Simulation summary

crystal, space group, theory, result
Ti3FeCo2, "P-3m1, #164", r²SCAN, Ti–Co nearest-neighbor distance 2.56 angstrom; Ti–Fe nearest-neighbor distance 2.56 angstrom
struvite-(K) (KMgPO4·6H2O), -, r²SCAN+rVV10, H–O nearest-neighbor distance 0.98 angstrom; P–O nearest-neighbor distance 1.54 angstrom; Mg–O nearest-neighbor distance 2.05 angstrom; K–O nearest-neighbor distance 2.80 angstrom